Computed values

Crystal, Space group, System, Method, Remark, Result
Sr5Ti2N6, C2/c, Al on Ti's site, r2SCAN with HSE06 band edges, -, number of unpaired electrons per defect of charge +2 1; number of unpaired electrons per defect of charge +1 0.00; number of unpaired electrons per defect of charge 0 1; number of unpaired electrons per defect of charge -1 0.00
berlinite (AlPO4), P3121, "N_O, Wyckoff site 6c, atomic coordinates 0.16, 0.74, 0.78", r2SCAN with HSE06 band edges, -, number of unpaired electrons per defect of charge +1 2; number of unpaired electrons per defect of charge 0 1; number of unpaired electrons per defect of charge -1 0.00
ordered AgInSe0.5S1.5, C2, N_Se, r2SCAN+rVV10 with HSE06 band edges, -, number of unpaired electrons per defect of charge 0 1; number of unpaired electrons per defect of charge -1 0.00
stannite Cu2CdSiTe4, -, Cu_Si, r2SCAN+rVV10 with HSE06 band edges, -, number of unpaired electrons per defect of charge -1 2; number of unpaired electrons per defect of charge -2 1
Ag4SiO4, P42/n, N on O's site, r2SCAN with HSE06 band edges, further charges may be stable, number of unpaired electrons per defect of charge 0 1; number of unpaired electrons per defect of charge -1 0.00
Ba2Ti4O9F2, C2/m, "Cl_O, position 2a, x/a = 0, y/b = 0, z/c = 0", r2SCAN with HSE06 band edges, further charges may be stable, number of unpaired electrons per defect of charge +1 0.00; number of unpaired electrons per defect of charge 0 1
BaAg2MgV2O8, P-3, Ba_Ag, r2SCAN with HSE06 band edges, further charges may be stable, number of unpaired electrons per defect of charge +1 0.00; number of unpaired electrons per defect of charge 0 1
Mg2TiO4, P4122, interstitial H, r2SCAN with HSE06 band edges, -, number of unpaired electrons per defect of charge +1 0.00; number of unpaired electrons per defect of charge 0 1; number of unpaired electrons per defect of charge -1 0.00
MgCdSe2, R3m, Li on Cd's site, r2SCAN+rVV10 with HSE06 band edges, further charges may be stable, number of unpaired electrons per defect of charge 0 1; number of unpaired electrons per defect of charge -1 0.00
Sr2LaGaO5, Fmmm, Mg on Ga's site, r2SCAN with HSE06 band edges, -, number of unpaired electrons per defect of charge +1 0.00; number of unpaired electrons per defect of charge 0 1; number of unpaired electrons per defect of charge -1 0.00
GeNb2O6, Cc, "F_O, position 4a, x/a = 0.06, y/b = 0.08, z/c = 0.29", r2SCAN with HSE06 band edges, further charges may be stable, number of unpaired electrons per defect of charge +1 0.00; number of unpaired electrons per defect of charge 0 1
Zn2SnSiAs4, I-4, As vacancy, r2SCAN with HSE06 band edges, further charges may be stable, number of unpaired electrons per defect of charge +1 0.00; number of unpaired electrons per defect of charge 0 1; number of unpaired electrons per defect of charge -1 0.00
RbZn(HSeO3)2Cl, P2/c, S_Cl, r2SCAN with HSE06 band edges, -, number of unpaired electrons per defect of charge +1 2; number of unpaired electrons per defect of charge 0 1; number of unpaired electrons per defect of charge -1 0.00
AgZn3InS5, P1, "V_Zn, position 1a, x/a = 0.5, y/b = 0.34, z/c = 0.01", r2SCAN with HSE06 band edges, further charges may be stable, number of unpaired electrons per defect of charge +2 0.00; number of unpaired electrons per defect of charge 0 0.00; number of unpaired electrons per defect of charge -1 1; number of unpaired electrons per defect of charge -2 0.00
chalcopyrite ZnGeP2, -, Sb_Ge, r2SCAN with HSE06 band edges, -, number of unpaired electrons per defect of charge +1 0.00; number of unpaired electrons per defect of charge 0 1; number of unpaired electrons per defect of charge -1 0.00
SrY2Si3O10, P-1, "Mg_Y, Wyck. 2i, x/a = 0.34, y/b = 0.24, z/c = 0.69", r2SCAN with HSE06 band edges, further charges may be stable, number of unpaired electrons per defect of charge 0 1; number of unpaired electrons per defect of charge -1 0.00